Formula; Symmetry; System; Theory; Remark; Result
MgTa2O6; Pbcn; F on O's site, site 8d at 0.08 0.12 0.59; r²SCAN with HSE06 band edges; -; "zero-phonon line (ZPL) for hole capture at q = 0 4.35 eV; E_rel (h⁺ capture at q = 0) 1.09 eV; ⟨ħω⟩ (h⁺ capture, initial q = 0) 74 meV; HR factor S, lower limit (h⁺ capture, charge state 0) 14.7; classical activation barrier to radiationless hole capture at a centre of charge 0 2.42 eV; luminescence band maximum for radiative capture of a hole by the defect with charge 0 3.25 eV"
zinc beryllium selenide ZnBe3Se4; P-43m, no. 215; Zn(Se); r²SCAN with HSE06 band edges; -; "zero-phonon line (ZPL) for hole capture at q = 0 2.08 eV; E_rel (h⁺ capture at q = 0) 0.92 eV; ⟨ħω⟩ (h⁺ capture, initial q = 0) 31 meV; classical activation barrier to radiationless hole capture at a centre of charge 0 0.36 eV; luminescence band maximum for radiative capture of a hole by the defect with charge 0 1.16 eV; photoluminescence linewidth at 300 K for recombination of a valence-band hole with the defect in charge state 0 0.54 eV"
β-NaFeO2-type CdGeN2; -; C(N), site 4a at 0.11 0.16 0.42; r²SCAN with HSE06 band edges; -; "zero-phonon line (ZPL) for hole capture at q = -1 1.48 eV; E_rel (h⁺ capture at q = -1) 0.36 eV; ⟨ħω⟩ (h⁺ capture, initial q = -1) 52 meV; HR factor S, lower limit (h⁺ capture, charge state -1) 7.0; classical activation barrier to radiationless hole capture at a centre of charge -1 0.87 eV; luminescence band maximum for radiative capture of a hole by the defect with charge -1 1.12 eV"
3C-SiC; F-43m; Ni on C's site; HSE06; -; "zero-phonon line (ZPL) for hole capture at q = +1 1.72 eV; E_rel (h⁺ capture at q = +1) 0.75 eV; ⟨ħω⟩ (h⁺ capture, initial q = +1) 49 meV; classical activation barrier to radiationless hole capture at a centre of charge +1 0.31 eV; luminescence band maximum for radiative capture of a hole by the defect with charge +1 0.97 eV; photoluminescence linewidth at 300 K for recombination of a valence-band hole with the defect in charge state +1 0.53 eV"
strontium gallium tantalum oxide SrGaTaO5; C2/c, no. 15; Ga(Sr); r²SCAN with HSE06 band edges; -; "zero-phonon line (ZPL) for hole capture at q = -1 3.24 eV; E_rel (h⁺ capture at q = -1) 1.74 eV; ⟨ħω⟩ (h⁺ capture, initial q = -1) 34 meV; HR factor S, lower limit (h⁺ capture, charge state -1) 50.6; classical activation barrier to radiationless hole capture at a centre of charge -1 0.32 eV; luminescence band maximum for radiative capture of a hole by the defect with charge -1 1.50 eV"
zircon-type VLaO4; -; N(O); r²SCAN with HSE06 band edges; -; "zero-phonon line (ZPL) for hole capture at q = -1 2.30 eV; E_rel (h⁺ capture at q = -1) 0.92 eV; ⟨ħω⟩ (h⁺ capture, initial q = -1) 70 meV; HR factor S, lower limit (h⁺ capture, charge state -1) 13.2; classical activation barrier to radiationless hole capture at a centre of charge -1 0.52 eV; luminescence band maximum for radiative capture of a hole by the defect with charge -1 1.38 eV"
MoTe2; P-6m2; F on Te's site, site 2h at 1/3 2/3 0.08; r²SCAN+rVV10 with HSE06 band edges; -; "zero-phonon line (ZPL) for hole capture at q = 0 0.72 eV; E_rel (h⁺ capture at q = 0) 0.39 eV; ⟨ħω⟩ (h⁺ capture, initial q = 0) 14 meV; HR factor S, lower limit (h⁺ capture, charge state 0) 27.3; classical activation barrier to radiationless hole capture at a centre of charge 0 0.07 eV"
zinc-blende CdTe; F-43m; Ru on Cd's site; HSE06; -; "ZPL (e⁻ capture at q = +1) 0.99 eV; reorganisation energy λ for electron capture by a centre of charge +1 0.29 eV; average phonon energy for electron capture in charge state +1 15 meV; Huang–Rhys factor (lower bound) for electron capture in the +1 charge state 19.0; classical barrier height Eb for radiationless electron capture at defect charge +1 0.44 eV; peak photon energy emitted if electron capture by the +1 charge state is radiative 0.71 eV"
Ba2ScSbO6; Fm-3m; K on Ba's site; r²SCAN with HSE06 band edges; further charges may be stable; "ZPL (e⁻ capture at q = 0) 4.81 eV; reorganisation energy λ for electron capture by a centre of charge 0 0.76 eV; average phonon energy for electron capture in charge state 0 56 meV; Huang–Rhys factor (lower bound) for electron capture in the 0 charge state 13.6; classical barrier height Eb for radiationless electron capture at defect charge 0 5.39 eV; peak photon energy emitted if electron capture by the 0 charge state is radiative 4.05 eV"
Zn2P2S6; C2/m, no. 12; Cl(S), site 8j at 0.25 0.33 0.25; r²SCAN+rVV10 with HSE06 band edges; -; "ZPL (e⁻ capture at q = 0) 1.71 eV; reorganisation energy λ for electron capture by a centre of charge 0 0.93 eV; average phonon energy for electron capture in charge state 0 32 meV; Huang–Rhys factor (lower bound) for electron capture in the 0 charge state 29.2; classical barrier height Eb for radiationless electron capture at defect charge 0 0.17 eV; peak photon energy emitted if electron capture by the 0 charge state is radiative 0.79 eV"
yttrium molybdenum oxide Y2Mo3O12; P-42_1m, no. 113; Nb(Mo), site 4e at 0.21 0.71 0.64; r²SCAN with HSE06 band edges; -; "ZPL (e⁻ capture at q = 0) 3.40 eV; reorganisation energy λ for electron capture by a centre of charge 0 1.00 eV; average phonon energy for electron capture in charge state 0 65 meV; Huang–Rhys factor (lower bound) for electron capture in the 0 charge state 15.4; classical barrier height Eb for radiationless electron capture at defect charge 0 1.45 eV; peak photon energy emitted if electron capture by the 0 charge state is radiative 2.40 eV"
Mg2SiO4; P-3m1, no. 164; N(O), site 2d at 1/3 2/3 0.73; r²SCAN with HSE06 band edges; -; ZPL (e⁻ capture at q = 0) 3.89 eV
2H-WSe2; -; Ru(W); DD-RSH-CAM; -; "ZPL (e⁻ capture at q = +1) 1.03 eV; reorganisation energy λ for electron capture by a centre of charge +1 0.16 eV; average phonon energy for electron capture in charge state +1 16 meV; Huang–Rhys factor (lower bound) for electron capture in the +1 charge state 9.6; classical barrier height Eb for radiationless electron capture at defect charge +1 1.22 eV; peak photon energy emitted if electron capture by the +1 charge state is radiative 0.87 eV"
orthorhombic Nb2BaO6; C222_1, no. 20; V(O), site 8c at -0.0 0.16 0.61; r²SCAN with HSE06 band edges; "further charges may be stable; The perfect crystal gains by a distortion that a defect or a carrier set off in another calculation, so it is probably unstable at 0 K, and these numbers are for the undistorted form"; "zero-phonon line (ZPL) for hole capture at q = +1 3.96 eV; E_rel (h⁺ capture at q = +1) 1.01 eV; ⟨ħω⟩ (h⁺ capture, initial q = +1) 70 meV; HR factor S, lower limit (h⁺ capture, charge state +1) 14.4; classical activation barrier to radiationless hole capture at a centre of charge +1 2.17 eV; luminescence band maximum for radiative capture of a hole by the defect with charge +1 2.95 eV"
mercury zinc telluride HgZn2Te3; Cc, no. 9; Te(Zn), site 4a at 0.0 0.42 0.0; r²SCAN+rVV10 with HSE06 band edges; -; "zero-phonon line (ZPL) for hole capture at q = -2 0.91 eV; E_rel (h⁺ capture at q = -2) 0.27 eV; ⟨ħω⟩ (h⁺ capture, initial q = -2) 9 meV; classical activation barrier to radiationless hole capture at a centre of charge -2 0.37 eV; luminescence band maximum for radiative capture of a hole by the defect with charge -2 0.64 eV; photoluminescence linewidth at 300 K for recombination of a valence-band hole with the defect in charge state -2 0.28 eV"
monoclinic TaRbO3; C2/m, no. 12; Hf(Ta), site 4h at 0 0.19 0.5; r²SCAN with HSE06 band edges; -; "ZPL (e⁻ capture at q = 0) 3.99 eV; reorganisation energy λ for electron capture by a centre of charge 0 1.50 eV; average phonon energy for electron capture in charge state 0 56 meV; Huang–Rhys factor (lower bound) for electron capture in the 0 charge state 26.6; classical barrier height Eb for radiationless electron capture at defect charge 0 1.04 eV; peak photon energy emitted if electron capture by the 0 charge state is radiative 2.49 eV"
θ-Al2O3; C2/m, no. 12; Ti(Al), site 4i at 0.34 0 0.18; HSE06; -; "ZPL (e⁻ capture at q = +1) 3.32 eV; reorganisation energy λ for electron capture by a centre of charge +1 1.27 eV; average phonon energy for electron capture in charge state +1 95 meV; Huang–Rhys factor (lower bound) for electron capture in the +1 charge state 13.3; classical barrier height Eb for radiationless electron capture at defect charge +1 0.84 eV; peak photon energy emitted if electron capture by the +1 charge state is radiative 2.06 eV"
orthopyroxene MgGeO3; -; V(O), site 8c at 0.03 0.69 0.49; r²SCAN with HSE06 band edges; further charges may be stable; zero-phonon line (ZPL) for hole capture at q = +1 2.84 eV
rhombohedral YOF; R-3m, no. 166; V(F); r²SCAN with HSE06 band edges; further charges may be stable; zero-phonon line (ZPL) for hole capture at q = 0 5.16 eV
calcium magnesium boride CaMgB14; Imma, no. 74; Al(B), site 16j at 0.16 0.06 0.84; r²SCAN with HSE06 band edges; -; "ZPL (e⁻ capture at q = +1) 1.30 eV; reorganisation energy λ for electron capture by a centre of charge +1 0.36 eV; average phonon energy for electron capture in charge state +1 65 meV; Huang–Rhys factor (lower bound) for electron capture in the +1 charge state 5.5; classical barrier height Eb for radiationless electron capture at defect charge +1 0.62 eV; peak photon energy emitted if electron capture by the +1 charge state is radiative 0.94 eV"
LaCuS2; P21/c; interstitial H; r²SCAN with HSE06 band edges; further charges may be stable; "zero-phonon line (ZPL) for hole capture at q = 0 1.15 eV; E_rel (h⁺ capture at q = 0) 0.81 eV"
B6P; R-3m; B vacancy, site 18h at 0.1 0.9 0.38; r²SCAN with HSE06 band edges; -; "zero-phonon line (ZPL) for hole capture at q = -1 1.90 eV; E_rel (h⁺ capture at q = -1) 0.29 eV; ⟨ħω⟩ (h⁺ capture, initial q = -1) 61 meV; HR factor S, lower limit (h⁺ capture, charge state -1) 4.7; classical activation barrier to radiationless hole capture at a centre of charge -1 2.28 eV; luminescence band maximum for radiative capture of a hole by the defect with charge -1 1.61 eV"
WMoO6; Amm2; N on O's site, site 4e at 0.5 0.24 0.34; r²SCAN with HSE06 band edges; -; "ZPL (e⁻ capture at q = 0) 1.54 eV; reorganisation energy λ for electron capture by a centre of charge 0 0.95 eV; average phonon energy for electron capture in charge state 0 84 meV; Huang–Rhys factor (lower bound) for electron capture in the 0 charge state 11.2; classical barrier height Eb for radiationless electron capture at defect charge 0 0.09 eV"
rubidium terbium yttrium oxide Rb2TbYO4; P-3m1, no. 164; Tb(Rb); r²SCAN with HSE06 band edges; -; "zero-phonon line (ZPL) for hole capture at q = +1 4.32 eV; E_rel (h⁺ capture at q = +1) 1.29 eV; ⟨ħω⟩ (h⁺ capture, initial q = +1) 39 meV; HR factor S, lower limit (h⁺ capture, charge state +1) 33.3; classical activation barrier to radiationless hole capture at a centre of charge +1 1.77 eV; luminescence band maximum for radiative capture of a hole by the defect with charge +1 3.03 eV"